DFT results

DFT-r2SCAN predicts that PuAm$_2$O$_6$ in P$\bar{3}$m1, trigonal (remark: One compound that might be among its lowest competing phases, Pu9AmO20 (structure by analogy, space group P-1, with 30 atoms in its primitive cell), went uncalculated, so the energy above the hull may be too low) has an energy above hull of 1 meV/atom. PET-OMat-S (machine-learned potential) gives CaRhP in P$\bar{6}$m2, hexagonal an elastic constant C44 of 32.88 GPa, a Poisson's ratio (Hill average) of 0.294, a longitudinal speed of sound in a polycrystal of 5.604 km/s, a transverse speed of sound in a polycrystal of 3.029 km/s and an elastic Debye temperature of 372.3 K. DD-RSH-CAM gives P$_\text{Si}$ in Ca$_4$SiN$_4$ in P2$_1$/c, monoclinic a transition level above valence band (+1/0) of 2.89 eV and a transition level below conduction band (+1/0) of 0.03 eV. DFT-r2SCAN gives NiAs-type titanium arsenide a density of states within about 0.2 eV of the Fermi level of 0.754 states/eV per atom, a mean Fermi velocity of 3.147 10⁵ m/s, a Drude plasma energy (mean over directions) of 3.488 eV, a Drude plasma energy (in the basal plane) of 2.955 eV, a Drude plasma energy (along c) of 4.363 eV and a resistivity times mean free path, ρλ (mean over directions) of 13.45 10⁻¹⁶ Ω m². DFT-r2SCAN gives Ba$_2$Pd$_3$Sn in R$\bar{3}$m, rhombohedral a mean Bader basin volume (Ba) of 24.6 Å³, a mean Bader basin volume (Pd) of 23.2 Å³ and a mean Bader basin volume (Sn) of 24.2 Å³. r2SCAN+rVV10 gives the (101) surface of Cs2ReO3Cl3 in Pnma (ending in 2 Cl over CsCl) a filled surface states above valence top of 0.63 eV, an empty surface states below conduction bottom of 0.17 eV and a tensile surface stress averaged over directions of 0.0 N/m. DFT-r2SCAN predicts that BaCaAu$_5$Si$_2$ in P4/mmm, tetragonal has a mean Bader basin volume (Ba) of 27.6 Å³, a mean Bader basin volume (Ca) of 13.6 Å³, a mean Bader basin volume (Au) of 30.1 Å³ and a mean Bader basin volume (Si) of 13.3 Å³. r2SCAN+rVV10 with HSE06 band edges predicts that a film of KPrS$_2$ (10$\bar{1}$4) on TaRuSb (100) (remark: 4f levels left out) has a valence offset (film less substrate) of -2.13 eV and a conduction offset (film less substrate) of -0.30 eV. r2SCAN+U and HSE06 predicts that Ba2La2CoTe2O12 in R-3 has a static dielectric constant of 16.9. DFT-r2SCAN predicts that SrZnPuO5 in C2/c has a distance to the next valence band of its spin of 0.01 eV. r2SCAN+rVV10 gives K$_2$TeI$_4$Cl$_2$ in C2/m, monoclinic a distance to the next valence band of 0.39 eV. r2SCAN + SOC gives Ba2InSbSe5 in Cmc21 (remark: The undoped crystal's own electrons and holes change the coefficient by 10 μV/K or more up to 10¹⁸ per cm³ at 900 K, and the second set's often at heavier doping and lower temperature too. Those values hang on the gap, and on giving electrons and holes the same relaxation time. r2SCAN usually makes a gap too narrow. HSE06 gives these bands a gap of 1.45 eV) a undoped Seebeck coefficient with scattering by density of states (600 K) of -853 μV/K and a undoped Seebeck coefficient with scattering by density of states (900 K) of -541 μV/K. WC predicts that Al$_3$PAs$_2$ in I$\bar{4}$m2, tetragonal (+1.6% isotropic strain within the (110) plane) has a computed smallest direct gap of 1.690 eV. r2SCAN+U and HSE06 predicts that Ba$_2$CrO$_3$F in P4/nmm, tetragonal has an electronic permittivity of 3.73, an ionic permittivity of 10.0, a refractive index of 1.93, a birefringence of 0.089, a reflectance below the gap of 0.101 and an electronic polarisability of 12.4 Å³ per formula unit. DFT-r2SCAN predicts that NaBa$_2$Cu$_3$S$_5$ in C2/m, monoclinic has an elastic constant (C46) of 2.1 GPa. PBEsol+DMFT gives O$_\text{N}$ in V$_4$In$_2$CN in P$\bar{3}$m1, trigonal (substitution level 1/4) a largest lasting moment of a d shell in the paramagnet of 0.417 μB and a largest instantaneous moment of a d shell of 1.916 μB. PBEsol+U predicts that the (11-20) surface of RbMgCrF6 in P312 (7.8 Å film) has a surface electron affinity of 4.45 eV. r2SCAN+rVV10 gives Bi$_2$As$_2$Se$_3$Te$_3$ in R3m, rhombohedral a volume of 28.7 Å³/atom. DFT-r2SCAN predicts that Ba$_2$MgGe$_2$O$_7$ (100) in P$\bar{4}$2$_1$m, tetragonal (O-terminated, with Ba beneath) has a surface energy of 1.15 J/m2. DFT-PBEsol gives CaF2-type nickel disilicide ([110], [001] shear strain component = +6.75%) a density of states within about 0.2 eV of the Fermi level of 0.318 states/eV per atom, a mean Fermi velocity of 6.182 10⁵ m/s, an energy relative to the unstrained cell of 14.59 meV/atom and a shear stress of 5.195 GPa. DFT-r2SCAN gives CuSnAs$_2$ in Pmn2$_1$, orthorhombic a plasma frequency of 3.68 eV, a rms Fermi velocity of 5.29 ×10⁵ m/s, a resistivity times mean free path of 20.9 ×10⁻¹⁶ Ω m², a lowest plasma frequency of 3.09 eV, a highest plasma frequency of 4.14 eV and a resistivity times mean free path along best axis of 16.8 ×10⁻¹⁶ Ω m². DFT-r2SCAN predicts that Hf$_2$RuGa$_2$ in P4/mbm, tetragonal has an electrons per atom (filled shells, Hf 5d) of 3.0, a band centre from the Fermi level (filled shells, Hf 5d) of -2.34 eV, an electrons per atom (filled shells, Ru 4d) of 7.3, a band centre from the Fermi level (filled shells, Ru 4d) of -2.15 eV, an electrons per atom (filled shells, Ga 4s) of 1.0 and a band centre from the Fermi level (filled shells, Ga 4s) of -7.23 eV. DFT-r2SCAN predicts that NdZnAsO in P4/nmm, tetragonal has a field gradient Vzz (Zn) of -0.82 ×10²¹ V/m², a field gradient's asymmetry (Zn) of 0.00, a quadrupole coupling size (Zn) of 2.41 MHz, a highest NQR line (Zn) of 0.722 MHz, a field gradient Vzz (As) of -0.077 ×10²¹ V/m² and a field gradient's asymmetry (As) of 0.00. DFT-r2SCAN gives the (001) facet of Cu$_2$MgSnS$_4$ (copper magnesium tin sulfide) in I$\bar{4}$2m, tetragonal (terminated by half a layer of Cu, with 2 S beneath, from the bulk band edges) a surface electron affinity of 4.41 eV.